Simulation summary

When Cs2BiH (space group Pnma) (shells: Bi 6p) is calculated with PBEsol-1/2 on Bi 6p, the excess of the least direct gap over the band gap in PBEsol-1/2 on Bi 6p is 0.00 eV.